Computed values

With rev-vdW-DF2, we obtain for Co3Cu3Sn2 in Pmmm, No. 47 (remark: doubtful: it includes the strain energy of another functional's geometry) a heat of formation of 0.09 eV/atom. With DFT-PBEsol, we obtain for TiGe in Pnma a heat of formation of -0.68 eV/atom. With DFT (LDA), we obtain for CuPdAu7 in P312, No. 149 a heat of formation of -0.02 eV/atom. Calculations on Cs2CaVBr6 in R-3m, No. 166 with r2SCAN+U+rVV10 yield a heat of formation of -1.92 eV/atom. Calculations on TiMo2Al2 in P4/mbm with DFT-PBEsol yield a heat of formation of -0.20 eV/atom. Calculations on TcTe2 in C2/m, No. 12 with vdW-DF3-opt2 yield a heat of formation of -0.16 eV/atom. With r2SCAN+rVV10, we obtain for C14H10Br2CoN2S2 in P2/c, No. 13 a heat of formation of -0.05 eV/atom. With r2SCANh, we obtain for K2CdSnTeSeS2 in Cc a heat of formation of -0.95 eV/atom. With DFT-HSE06, we obtain for SnSiP2 in I-42d, No. 122 a heat of formation of 0.07 eV/atom. Calculations on V2NiPt3 in Pmm2, No. 25 with DFT-r2SCAN yield a heat of formation of -0.53 eV/atom. Calculations on CaMgGe2S6 in C2/c, No. 15 with DFT-r2SCAN yield a heat of formation of -1.00 eV/atom. Calculations on YInGa2S6 in C2/c, No. 15 with DFT-r2SCAN yield a heat of formation of -1.16 eV/atom.